- CoNiCu2 (P-6m2): SOGGA unit cell volume 86.01 Å³, number of atoms in the cell 8, volume per atom 10.75 Å³
- SrBa2TeO6 (R-3): r2SCAN unit cell volume (hexagonal axes) 477.3 Å³, number of atoms in the cell 30, volume per atom 15.91 Å³
- FeNi5 (Amm2): r2SCAN unit cell volume (Z = 2) 128.8 Å³, volume per atom 10.73 Å³
- Sc2Sb3Te (P4mm): r2SCAN unit cell volume (Z = 1) 151.3 Å³
- PbSeS (P4/mbm): mBEEF unit cell volume (12 atoms) 310.5 Å³
- YNiAl (Pbcm): r2SCAN unit cell volume 218.6 Å³, number of formula units Z 4
- NbNaO3 (Pnma): PET-MAD-S 1.6 (machine-learned potential) unit cell volume (Z = 4) 234.1 Å³, volume per atom 11.70 Å³
- Ag2CuCdBr6 (P1): r²SCAN+rVV10 unit cell volume (Z = 1) 257.6 Å³, volume per atom 25.76 Å³
- ordered Sr0.5Ca0.5Sb2 (P-1): HISS unit cell volume 372.0 Å³, number of atoms in the cell 12
- fluorapatite (Ca5P3O12F): vdW-DF-cx unit cell volume 520.0 Å³, number of atoms in the cell 42
- Y6Sb5S (C2/m): PBEsol unit cell volume (Z = 2) 651.3 Å³, volume per atom 27.14 Å³
- Ga2O3 (Ia-3): PBEsol unit cell volume 803.7 Å³, number of formula units Z 16
- scheelite-type BaMoO4 (I41/a): r²SCANh unit cell volume (24 atoms) 400.3 Å³
- Mo2NbGeSi5 (Cm): PBEsol unit cell volume 250.9 Å³, number of atoms in the cell 18, volume per atom 13.94 Å³
- PtAu5 (P-62m): r²SCAN+SOC unit cell volume (Z = 1) 102.0 Å³
- Cd4TeSe3 (P-43m): optB88-vdW unit cell volume 252.6 Å³, number of formula units Z 1
- CdVI4 (C2/m): HSE06+D3 unit cell volume 424.6 Å³, number of atoms in the cell 12
- PbSb2Te4 (R-3m): LDA unit cell volume (hexagonal axes, Z = 3) 663.6 Å³, volume per atom 31.60 Å³
- ZrSiO4 (I41/amd): MACE-MPA-0 (machine-learned potential) unit cell volume 272.7 Å³, number of atoms in the cell 24
- Zn2ZrMg (Fm-3m): r2SCAN unit cell volume (16 atoms) 279.2 Å³
- MgZnO2 (R-3m): SevenNet-l3i5 (machine-learned potential) unit cell volume (hexagonal axes) 119.0 Å³, number of atoms in the cell 12, volume per atom 9.920 Å³
- Ag2BaGeAs (I4mm): r2SCAN unit cell volume 232.4 Å³, number of atoms in the cell 10, volume per atom 23.24 Å³
- InN (P42/mnm): r2SCAN unit cell volume 130.4 Å³, number of formula units Z 4
- BaPbHf2O6 (Imm2): PET-OMAD-S (machine-learned potential) unit cell volume (Z = 2) 284.1 Å³